compound & symmetry & theory & L* & a* value & CIELAB b* (+ yellow, − blue) & chroma in the CIE L*a*b* colour space \\
\hline
BaAgSn & P6$_{3}$/mmc, no. 194 & r²SCAN & 80 & -8 & 42 & 43 \\
CaAuGe & Pnma, no. 62 & r²SCAN & 74 & -2 & -4 & 5 \\
La5Sn11 & Immm & r²SCAN & 80 & -1 & 1 & 1 \\
Zr8C5 & R-3m & r²SCAN & 70 & 4 & 4 & 6 \\
SrLa$_{2}$Ga$_{4}$ & Immm, no. 71 & r²SCAN & 78 & -4 & 6 & 7 \\
Ni$_{2}$IrSe$_{6}$ & C2/m, no. 12 & r2SCAN+rVV10 & 80 & 0.00 & 8 & 8 \\
HfTi5C6 & C2/m & r²SCAN & 73 & 1 & 1 & 1 \\
MgGa2Bi & P4/mmm & r²SCAN & 89 & 1 & -2 & 3 \\
MgHf$_{2}$Rh$_{2}$ & P4/mbm, no. 127 & r²SCAN & 72 & -3 & -3 & 4 \\
Zr$_{2}$Ru$_{5}$AlB$_{2}$ & P4/mbm, no. 127 & r²SCAN & 74 & 0.00 & -2 & 2 \\
LaSnOSe2 & P4/nmm & r2SCAN+rVV10 & 56 & 0.00 & -9 & 9 \\
Zr$_{6}$Co$_{2}$Ag & Immm, no. 71 & r²SCAN & 79 & 1 & 2 & 2 \\
Zn$_{4}$InAs$_{3}$ & R-3m, no. 166 & r²SCAN & 74 & 1 & -3 & 3 \\
BaCa2LaRu & P4/mmm & r²SCAN & 78 & 0.00 & 2 & 2 \\
YNiSi$_{2}$ & R-3m, no. 166 & r²SCAN & 74 & -1 & 0.00 & 1 \\
YPd2Pt3 & P6/mmm & r²SCAN & 83 & 0.00 & 3 & 3 \\
TaV2Au2 & I4/mmm & r²SCAN & 80 & -1 & -1 & 1 \\
Hf2PS & R3m & r²SCAN & 83 & -4 & 17 & 18 \\
La4Ge2N & Cmce & r²SCAN & 71 & -2 & 0.00 & 2 \\
Sr3Pd4Al7 & C2/m & r²SCAN & 78 & 0.00 & 8 & 8 \\
TiNb6Pt & Amm2 & r²SCAN & 84 & 1 & 6 & 6 \\
YPdAs & P63mc & r²SCAN & 79 & -1 & 3 & 3 \\
Ca$_{4}$Cu$_{3}$Ga & Pmm2, no. 25 & r²SCAN & 84 & -3 & 9 & 9 \\
Sr2NiZn & R3m & r2SCAN+rVV10 & 81 & -2 & 5 & 6 \\
tetragonal copper manganese arsenide & - & r²SCAN & 78 & 0.00 & 3 & 3 \\
Nb$_{2}$Ru$_{3}$Pd$_{3}$ & Pmmm, no. 47 & r²SCAN & 84 & 0.00 & -1 & 1 \\
BaSrPtGa & R3m, no. 160 & r2SCAN+rVV10 & 75 & -2 & 2 & 3 \\
Y$_{4}$PtIn & F-43m, no. 216 & r²SCAN & 78 & -5 & -2 & 6 \\
Ca$_{3}$PtAl$_{3}$Ge$_{2}$ & P-62m, no. 189 & r²SCAN & 78 & -8 & 6 & 10 \\
V2MnB2 & P4/mbm & r²SCAN & 79 & 1 & 0.00 & 1 \\
YNiRu$_{2}$Ga$_{4}$ & R-3m, no. 166 & r²SCAN & 78 & 3 & 0.00 & 3 \\
AgCo5S8 & F-43m & r²SCAN & 70 & 0.00 & 1 & 1 \\